{"formula": "magnesium tin fluoride Mg2SnF6", "sg": "P-31m, #162", "case": "valence-band holes", "xc": "HSE06 with spin–orbit coupling", "900 K Seebeck coefficient when doped to 1e+18 carriers per cubic centimeter [μV K⁻¹]": 761, "900 K Seebeck coefficient when doped to 1e+19 carriers per cubic centimeter [μV K⁻¹]": 563, "900 K Seebeck coefficient when doped to 1e+20 carriers per cubic centimeter [μV K⁻¹]": 366, "900 K Seebeck coefficient when doped to 1e+21 carriers per cubic centimeter [μV K⁻¹]": 182}
{"formula": "barium strontium silicide BaSr3Si2", "sg": "Pmc21, #26", "case": "CB electrons", "xc": "HSE06 with spin–orbit coupling", "900 K Seebeck coefficient when doped to 1e+18 carriers per cubic centimeter [μV K⁻¹]": -268, "900 K Seebeck coefficient when doped to 1e+19 carriers per cubic centimeter [μV K⁻¹]": -291, "900 K Seebeck coefficient when doped to 1e+20 carriers per cubic centimeter [μV K⁻¹]": -144, "900 K Seebeck coefficient when doped to 1e+21 carriers per cubic centimeter [μV K⁻¹]": -83}
{"formula": "Rb2LiAsO4", "sg": "Cmc21", "case": "holes", "xc": "r2SCAN with spin–orbit coupling", "remark": "The holes are so heavy that they may hop rather than move in bands, which the calculation assumes", "900 K Seebeck coefficient when doped to 1e+18 carriers per cubic centimeter [μV K⁻¹]": 836, "900 K Seebeck coefficient when doped to 1e+19 carriers per cubic centimeter [μV K⁻¹]": 638, "900 K Seebeck coefficient when doped to 1e+20 carriers per cubic centimeter [μV K⁻¹]": 440, "900 K Seebeck coefficient when doped to 1e+21 carriers per cubic centimeter [μV K⁻¹]": 241}
{"formula": "YScN2", "sg": "P4/mmm", "case": "holes", "xc": "HSE06 with spin–orbit coupling", "900 K Seebeck coefficient when doped to 1e+18 carriers per cubic centimeter [μV K⁻¹]": 553, "900 K Seebeck coefficient when doped to 1e+19 carriers per cubic centimeter [μV K⁻¹]": 463, "900 K Seebeck coefficient when doped to 1e+20 carriers per cubic centimeter [μV K⁻¹]": 273, "900 K Seebeck coefficient when doped to 1e+21 carriers per cubic centimeter [μV K⁻¹]": 120}